Computed values

We ran HSE06+SOC on electron carriers in ordered Cd₀.₇₅Zn₀.₂₅Te in I4̄2m, tetragonal and found that its S (300 K, doping 1e+18 cm⁻³) is -210 uV/K and its S (300 K, doping 1e+19 cm⁻³) is -69 uV/K. We ran r2SCAN on TiGe₂O₆ in Pbcn, orthorhombic and found that its shear elastic modulus is 128 GPa and its tensile modulus is 329 GPa.